DFT results

| Compound | Symmetry | System | Functional | Remark | Result |
|---|---|---|---|---|---|
| ThCdNAs | R-3m | - | HSE06 | without LO-TO splitting | highest Γ-point phonon frequency 552 1/cm |
| YPd2Al | P63/mmc, no. 194 | biaxial ε∥ = +2%, (0001) plane | r²SCAN | - | out-of-plane strain normal to (0001) -1.931 % |
| AlSbO3 | R3m, no. 160 | - | mBJ | - | theoretical minimum vertical band gap 4.015 eV |
| Cu(111)/Ti2AlN(0001) interface | - | - | r2SCAN+rVV10 | - | ideal work of separation 4.31 J m-2; minimum interfacial distance 2.46 angstrom; V_CPD -0.0531 eV |
| Ba2YB18 | P4/mmm, no. 123 | - | r²SCAN | - | G 122 GPa; Young's modulus 292 GPa; Poisson coefficient 0.20; theoretical density 4.16 g/cc; bulk modulus 161 GPa; A^U 1.0 |
| CeTh3Bi4 | Cmmm, no. 65 | - | r2SCAN+rVV10 | - | saturation magnetization 0.051 T; spin polarization of the density of states at the Fermi level 14 % |
| Ti10CoSb5 | I422, no. 97 | - | r²SCAN | - | maximum sphere-projected spin moment 1.52 μB |
| Rb2KAg3As2 | R-3m, no. 166 | - | r2SCAN+rVV10 shifted to the HSE06 gap | - | ordinary refractive index at 589 nm 3.53; real part of the refractive index for E ∥ c at 589 nm 3.09 |
| Fe2Pd3Ni3 | Pm | -0.75% biaxial strain in the (001) plane | TASK | - | theoretical energy gap 0.00 eV |
| titanium diphosphide | Pnma, no. 62 | - | r²SCAN | - | αa (300 K) 11.0 10⁻⁶/K; b-axis CTE at 300 K 9.9 10⁻⁶/K; linear thermal expansion coefficient along the c axis at 300 K 9.5 10⁻⁶/K |
| FeRhAs6 | C2/m, no. 12 | - | r²SCAN | - | formation energy -0.29 eV/atom |
| Y(CN2)F | Cmcm, no. 63 | at T = 300 K | r²SCAN | - | median mean free path of heat-carrying phonons 18 nm; κ-weighted median phonon speed 3.4 km/s; median lifetime of heat-carrying phonons 4.9 ps |